r2SCAN+rVV10 gives PtLaSb (P6₃/mmc, #194) an EFG asymmetry parameter η at the La site of 0.00, a Vzz(Sb) of -14.7 ×10²¹ V/m² and an EFG asymmetry parameter η at the Sb site of 0.00. r2SCAN+rVV10 gives Mo₃InTe₃ (P6₃/m, #176) an EFG asymmetry parameter η at the Te site of 0.98. DFT-r2SCAN gives CoPdAu (P4/nmm) an EFG asymmetry parameter η at the Co site of 0.00. DFT-r2SCAN gives Ir₂Ce₃B₂N₃ (I4/mmm, #139) an EFG asymmetry parameter η at the B site of 0.00. DFT-r2SCAN gives Rh5Pt6Cu (Immm) an EFG asymmetry parameter η at the Cu site of 1, a Cu quadrupolar coupling constant CQ (absolute value) of 1.77 MHz and a highest nuclear quadrupole resonance frequency of copper of 1.02 MHz. r2SCAN+rVV10 gives CdMg₃Po₄ (P4̄3m, #215) an EFG asymmetry parameter η at the Po site of 0.00. DFT-r2SCAN gives Au₂Cu₂Hf (R3̄m, #166) an EFG asymmetry parameter η at the Hf site of 0.00, a Vzz(Cu) of -0.47 ×10²¹ V/m² and an EFG asymmetry parameter η at the Cu site of 0.00. r2SCAN+U+rVV10 gives NiLiRb₂Cl₆ (P3̄m1, #164) an EFG asymmetry parameter η at the Ni site of 0.00, a Ni quadrupolar coupling constant CQ (absolute value) of 0.211 MHz, a highest nuclear quadrupole resonance frequency of nickel of 0.105 MHz, a Vzz(Cl) of 16.4 ×10²¹ V/m², an EFG asymmetry parameter η at the Cl site of 0.11 and a Cl quadrupolar coupling constant CQ (absolute value) of 32.5 MHz. DFT-r2SCAN predicts that GaCu₂SrSe₄ (I4̄2m, #121) has an EFG asymmetry parameter η at the Ga site of 0.00, a Ga quadrupolar coupling constant CQ (absolute value) of 0.505 MHz, a highest nuclear quadrupole resonance frequency of gallium of 0.252 MHz, a Vzz(Se) of -22.3 ×10²¹ V/m² and an EFG asymmetry parameter η at the Se site of 0.02. DFT-r2SCAN gives WFe2Pt (P4/mmm) an EFG asymmetry parameter η at the W site of 0.00, a Vzz(Fe) of -2.40 ×10²¹ V/m² and an EFG asymmetry parameter η at the Fe site of 0.49. DFT-r2SCAN gives ZnAuRhTa (P4mm, #99) an EFG asymmetry parameter η at the Ta site of 0.00, a Vzz(Rh) of 1.84 ×10²¹ V/m² and an EFG asymmetry parameter η at the Rh site of 0.00. r2SCAN+rVV10 predicts that PtSr₆Sb₂ (P6̄2m, #189) has an EFG asymmetry parameter η at the Sb site of 0.00.